DFT results

Task: estimate the DFT (r2SCAN) result for Pt2AgAu (space group P2/m).
Answer: cell volume 64.60 Å³ and number of formula units Z 1

Task: estimate the r2SCAN+rVV10 result for Li6NBr3 (space group Fm-3m).
Answer: cell volume 706.4 Å³, number of formula units Z 4 and volume per atom 17.66 Å³

Task: estimate the CHGNet 0.3.0 (machine-learned potential) result for SrN (space group C2/m).
Answer: cell volume (16 atoms) 361.7 Å³

Task: estimate the r2SCAN+rVV10 result for Tl$_{3}$CrNp$_{2}$Te$_{6}$ (space group #12).
Answer: unit cell volume (Z = 2) 798.2 Å³

Q: What does DFT-PBE give for Tl$_{2}$Ga$_{2}$S$_{3}$Se (space group #6)?
A: The unit cell volume is 202.2 Å³ and the number of atoms in the cell is 8.

Task: estimate the PET-OMAD-S (machine-learned potential) result for Hf$_{3}$Nb$_{3}$Pt$_{2}$ (space group #25).
Answer: unit cell volume (Z = 1) 143.5 Å³

Task: estimate the r2SCAN+rVV10 result for Sc$_{2}$Te$_{3}$ (space group #163).
Answer: unit-cell volume 599.0 Å³ and number of atoms in the cell 20

Q: What does DFT-PBE give for MgAl$_{3}$ (space group #65)?
A: The cell volume V is 142.9 Å³ and the number of formula units Z is 2.

Task: estimate the DFT (r2SCAN) result for V$_{3}$Rh$_{4}$Zn (space group #51).
Answer: unit-cell volume (Z = 2) 215.8 Å³ and volume per atom 13.49 Å³

Task: estimate the HSE06+D3(BJ) result for C$_{6}$F$_{6}$ (space group #14).
Answer: unit cell volume (24 atoms) 309.0 Å³ and volume per atom 12.87 Å³

Q: What does DFT (r2SCAN) give for MgZn$_{4}$Se$_{4}$Te (space group #44)?
A: The unit cell volume (20 atoms) is 492.2 Å³.

Q: What does hybrid DFT (HSE06) give for Cs$_{2}$LaYO$_{4}$ (space group #10)?
A: The cell volume is 157.9 Å³, the number of atoms in the cell is 8 and the volume per atom is 19.74 Å³.

Task: estimate the DFT-PBEsol result for SbZn$_{3}$ (space group #221).
Answer: unit cell volume (Z = 1) 71.68 Å³

Q: What does PET-OMat-S (machine-learned potential) give for Ru$_{5}$NiAl$_{6}$ (space group #123)?
A: The unit cell volume (Z = 1) is 160.0 Å³.

Task: estimate the SevenNet-0 (machine-learned potential) result for ordered Mg$_{0.25}$Cd$_{0.75}$O (space group #47).
Answer: conventional cell volume (8 atoms) 102.2 Å³ and volume per atom 12.78 Å³

Task: estimate the DFT (r2SCAN) result for AgAs2O6 (space group C2/m).
Answer: unit cell volume (Z = 2) 198.5 Å³

Task: estimate the r2SCAN+U result for CaCdFeF6 (space group P42nm).
Answer: unit-cell volume 258.7 Å³ and number of formula units Z 2

Task: estimate the DFT (r2SCAN) result for W$_{4}$Re$_{2}$C$_{5}$ (space group #166).
Answer: unit cell volume (hexagonal axes, Z = 3) 352.8 Å³ and volume per atom 10.69 Å³

Q: What does DFT (r2SCAN) give for Al$_{3}$AsSb$_{2}$ (space group #25)?
A: The volume of the unit cell is 325.7 Å³ and the number of formula units Z is 2.

Q: What does DFT (r2SCAN) give for half-Heusler LiInSi?
A: The volume of the conventional unit cell (12 atoms) is 241.8 Å³.

Q: What does r2SCAN+rVV10 give for Tl$_{2}$ThCl$_{6}$ (space group #148)?
A: The unit cell volume (hexagonal axes) is 832.4 Å³ and the number of formula units Z is 3.

Task: estimate the DFT (r2SCAN) result for ZrTi$_{2}$PdNi$_{3}$P$_{4}$ (space group #6).
Answer: cell volume 155.9 Å³ and number of formula units Z 1

Task: estimate the MS1 result for CsLiCdS2 (space group P3m1).
Answer: cell volume V (5 atoms) 133.4 Å³

Task: estimate the r2SCAN+U result for CuTi$_{2}$O$_{5}$ (space group #63).
Answer: unit cell volume (Z = 4) 365.4 Å³

Q: What does PET-OMAD-S (machine-learned potential) give for WAlS$_{4}$ (space group #47)?
A: The unit cell volume (Z = 2) is 220.4 Å³.

Task: estimate the DFT (r2SCAN) result for Hf$_{3}$Te (space group #82).
Answer: volume of the conventional unit cell 704.0 Å³ and number of atoms in the cell 32

Q: What does optB86b-vdW give for WMoTe4 (space group P-6m2)?
A: The unit-cell volume is 152.3 Å³ and the number of formula units Z is 1.

Q: What does rev-vdW-DF2 give for Ca$_{3}$SeTe$_{2}$ (space group #187)?
A: The unit cell volume is 182.2 Å³ and the number of atoms in the cell is 6.

Task: estimate the DFT (LDA) result for AgIn$_{2}$AsS$_{2}$ (space group #119).
Answer: volume of the unit cell 297.6 Å³ and number of atoms in the cell 12

Task: estimate the r2SCAN+rVV10 result for GaHCl$_{2}$ (space group #15).
Answer: unit cell volume 695.7 Å³ and number of atoms in the cell 32

Q: What does PET-OMAD-S (machine-learned potential) give for TaIr (space group #141)?
A: The unit cell volume (Z = 4) is 125.7 Å³ and the volume per atom is 15.71 Å³.

Task: estimate the PBE+D3(BJ) result for TaZrTe4 (space group P2/m).
Answer: unit cell volume 160.0 Å³, number of formula units Z 1 and volume per atom 26.67 Å³